DFT results

Q: What does derived from HSE06, and from the Bethe-Salpeter equation (on r²SCAN's bands, from G0W0's gap), with any spin-orbit correction give for orthorhombic KSbO2 [Pbcm] (gap: G0W0)?
A: The photon energy of the first bright exciton, with its try's spin-orbit shift is 3.68 eV.

Q: What does derived from HSE06, and from the Bethe-Salpeter equation (on r²SCAN's bands, from G0W0's gap), with any spin-orbit correction give for orthorhombic Ca3Zr2O7 [Cmcm]?
A: The photon energy of the first bright exciton, with its try's spin-orbit shift is 5.55 eV.